Simulation summary

| Crystal | Symmetry | Functional | Result |
|---|---|---|---|
| AuCuNi<sub>2</sub>N | #123 | r²SCAN | E above hull 18 meV per atom; cohesive energy of the solid 4.31 eV/atom; N(E<sub>F</sub>) 0.49 per eV per atom; band-structure Sommerfeld coefficient γ<sub>band</sub> 5.80 mJ/(mol K²); density 11.61 g/cm^3; formation energy with SOC -0.027 eV/atom |
| Sn<sub>3</sub>As<sub>4</sub> | #12 | r²SCAN+rVV10 | E above hull 70 meV per atom; cohesive energy of the solid 3.25 eV/atom; N(E<sub>F</sub>) 0.31 per eV per atom; band-structure Sommerfeld coefficient γ<sub>band</sub> 5.18 mJ/(mol K²); density 6.09 g/cm^3; formation energy with SOC -0.011 eV/atom |
| Lu<sub>3</sub>Li<sub>2</sub>Ge<sub>3</sub> | #63 | r²SCAN | E above hull 90 meV per atom; cohesive energy of the solid 4.18 eV/atom; N(E<sub>F</sub>) 0.24 per eV per atom; band-structure Sommerfeld coefficient γ<sub>band</sub> 4.56 mJ/(mol K²); density 8.01 g/cm^3 |
| Pt<sub>6</sub>Sr<sub>2</sub>GeSi | #12 | r²SCAN | E above hull 64 meV per atom; cohesive energy of the solid 5.44 eV/atom; N(E<sub>F</sub>) 0.27 per eV per atom; band-structure Sommerfeld coefficient γ<sub>band</sub> 6.4 mJ/(mol K²); density 11.71 g/cm^3; formation energy with SOC -0.775 eV/atom |